First-principles data

Formula  Space group  Method  Energy width ΔE of the hyperbolic window [eV]  Average imaginary part of the interband relative permittivity (800–2500 nm)
Y2S  P-3m1, No. 164  r2SCAN+rVV10  0.00  32
La2Pd3Si2  C2/m, No. 12  r²SCAN  0.00  26
Y2ScPd3  P-3m1, No. 164  r²SCAN  0.00  9.9
Pd3Zn3Al2  P-62m, No. 189  r²SCAN  0.00  29
Sc2Cu4Ga3  Cmce, No. 64  r²SCAN  0.00  50
PtAl3  Cmcm, No. 63  r²SCAN  0.00  31
MgRh2Bi  I4/mmm, No. 139  r²SCAN  0.00  26
Cu4Zn4Al  I4/mmm, No. 139  r²SCAN  0.00  14
LaIn5Al  P4/mmm, No. 123  r²SCAN  0.00  48
ordered Ta1.5Nb1.5Pd  C2/m, No. 12  r²SCAN  0.00  55
Ti8Sn2C3N3  P-3m1  r²SCAN  0.00  40
1T-NbS2  P-3m1, No. 164  r2SCAN+rVV10  0.16  8.9
Cu2ZnInSe4  I-42m, No. 121  r²SCAN  0.00  5.3
Ca6MgNi  R-3m  r²SCAN  0.00  35
Ca6AgIn2  P42/mnm  r²SCAN  0.00  45
Sr2Pt4Al5  Fmmm  r²SCAN  0.00  42
La2Cu3GaSn4  P-4m2, No. 115  r²SCAN  0.00  40
Sr4Pd3Ag  Pmm2, No. 25  r²SCAN  0.00  19
RbIBr3  Pmmn, No. 59  r2SCAN+rVV10  2.83  0.13
Ni4AlSi  Pmc21, No. 26  r²SCAN  0.00  54
Fe4NiGe2  R-3m, No. 166  r²SCAN  0.00  27
Ba3Au4Ga2  C2/m  r²SCAN  0.00  34
Sc2IrCuIn4  Amm2, No. 38  r²SCAN  0.00  35
YSc2Rh  Immm, No. 71  r²SCAN  0.00  29
Pt2Ge3  P63/mmc, No. 194  r²SCAN  0.00  37
Sr2Ag3In4Al  P-4m2  r²SCAN  0.00  32
CuPd3Se6  R3, No. 146  r²SCAN  0.00  54
Sr2Cu7  R-3m, No. 166  r²SCAN  0.00  50
Ca3Sc2TaN6  C2/m  r²SCAN  0.00  6.5
MgHfPt2  Cmcm, No. 63  r²SCAN  0.00  35
BaSn3Ge  Cm, No. 8  r²SCAN  0.00  49
Ca2Pd6Ge  R-3m, No. 166  r²SCAN  0.00  27